Calculated properties

| Compound | Functional | Remark | Result | measured |
|---|---|---|---|---|
| K(110)/ZrO2(110) (polar orthorhombic hafnia type) | r²SCAN+rVV10 with HSE06 band edges | - | n-type SBH 1.02 eV | - |
| interface between NbNi3 and 4H-SiC(000-1) | r²SCAN with HSE06 band edges | this method failed its lab check | n-type SBH 1.30 eV; p-type SBH 1.83 eV | - |
| Ni3B on GaSb(001) | r²SCAN with HSE06 band edges | this method failed its lab check | n-type SBH 0.35 eV; p-type SBH 0.19 eV | - |
| interface between Hf2Au and β-Ga2O3(001) | r²SCAN with HSE06 band edges | this method failed its lab check | n-type SBH -0.16 eV; p-type SBH 4.35 eV | - |
| HfN(100)/HfS2 monolayer contact | r²SCAN+rVV10 with HSE06 band edges | this method failed a lab check: a barrier's change between two contacts, against spectra | n-type SBH 0.22 eV; p-type SBH 1.833 eV | - |
| V(110)/WSi2N4 monolayer contact | r²SCAN+rVV10 with HSE06 band edges | this method failed a lab check: a barrier's change between two contacts, against spectra | n-type SBH 0.47 eV; p-type SBH 2.224 eV | - |
| interface between Zr3Au and Si(100) | r²SCAN with HSE06 band edges | this method failed its lab check | n-type SBH 0.30 eV; p-type SBH 0.82 eV | - |
| Cmcm TaB(001)/R-3c In5Cl9(10-11) | r²SCAN+rVV10 with HSE06 band edges | this method failed a lab check: a barrier's change between two metals on one substrate | n-type SBH 1.05 eV; p-type SBH 2.63 eV | - |
| Cu(001) on CaWO4(112) (scheelite structure) | r²SCAN+rVV10 with HSE06 band edges | - | n-type SBH 1.29 eV | - |
| I4/mcm CuAl2(211) on R-3m KDyS2(10-14) | r²SCAN+rVV10 with HSE06 band edges | this method failed a lab check: a barrier's change between two metals on one substrate; 4f levels left out | n-type SBH 0.54 eV; p-type SBH 2.62 eV | - |
| P6_222 NbSi2(0001)/P-3m1 MgO2H2(0001) | r²SCAN+rVV10 with HSE06 band edges | this method failed a lab check: a barrier's change between two metals on one substrate | n-type SBH 2.55 eV; p-type SBH 3.99 eV | - |
| Al(111) on Si3N4(0001) (β-silicon nitride structure) | r²SCAN+rVV10 with HSE06 band edges | - | n-type SBH 3.36 eV | - |
| interface between MgEr and AlN(10-10) | r²SCAN with HSE06 band edges | this method failed its lab check; 4f levels left out | n-type SBH 2.58 eV; p-type SBH 3.03 eV | - |
| a-Ga2O3/InAlAs2 insulator-semiconductor interface | r²SCAN with hybrid band edges | a learned potential made the glass; this method failed its lab check | conduction band discontinuity (insulator relative to the semiconductor) -0.553 eV; valence band discontinuity (hole barrier) 3.878 eV | - |
| Fm-3m Pt(110) on C2/m Ga2O3(100) | r²SCAN+rVV10 with HSE06 band edges | this method failed a lab check: a barrier's change between two metals on one substrate | n-type SBH 0.77 eV; p-type SBH 3.40 eV | Pt on Ga2O3 (β): Schottky barrier for electrons 1.01 eV (3e+17 carriers per cm³, n-type, ideality factor 1.07, I-V) |
| Fm-3m HoS(100) on C2/m Ga2O3(100) | r²SCAN+rVV10 with HSE06 band edges | this method failed a lab check: a barrier's change between two metals on one substrate; 4f levels left out | n-type SBH -0.24 eV; p-type SBH 4.40 eV | - |
| Co(0001)/Ca-terminated orthorhombic perovskite-type CaZrO3(010) | r²SCAN+rVV10 with HSE06 band edges | - | n-type SBH 1.92 eV | - |
| R-3m HgIn(11-20)/F-43m BP(100) | r²SCAN+rVV10 with HSE06 band edges | this method failed a lab check: a barrier's change between two metals on one substrate | n-type SBH 1.18 eV; p-type SBH 0.775 eV | - |
| Ru on AlGaSb2(110) | r²SCAN with HSE06 band edges | this method failed a lab check: a barrier's change between two contacts on one III–V crystal; this method failed a lab check: a barrier's change between two nitrides or other such compounds on Si or Ge | n-type SBH 0.40 eV; p-type SBH 0.45 eV | - |
| I4/mmm Pt2Si(101)/I4/mmm Sr4P2O(001) | r²SCAN+rVV10 with HSE06 band edges | this method failed a lab check: a barrier's change between two metals on one substrate | n-type SBH 0.67 eV; p-type SBH 1.23 eV | - |
| P6_3/mmc NbSe2(0001)/R-3m RbSmS2(10-14) | r²SCAN+rVV10 with HSE06 band edges | this method failed a lab check: a barrier's change between two metals on one substrate; 4f levels left out | n-type SBH 2.64 eV; p-type SBH 0.45 eV | - |
| P6_322 Ni3N(0001)/Pm-3m ScF3(110) | r²SCAN+rVV10 with HSE06 band edges | this method failed a lab check: a barrier's change between two metals on one substrate | n-type SBH 2.78 eV; p-type SBH 6.01 eV | - |
| R32 Ni3Se2(10-11)/I4/mmm SnF4(001) | r²SCAN+rVV10 with HSE06 band edges | this method failed a lab check: a barrier's change between two metals on one substrate | n-type SBH 0.0186 eV; p-type SBH 5.52 eV | - |
| Pa-3 PdSb2(110)/Fm-3m UN2(110) | r²SCAN+rVV10 with HSE06 band edges | this method failed a lab check: a barrier's change between two metals on one substrate | n-type SBH 0.184 eV; p-type SBH 1.16 eV | - |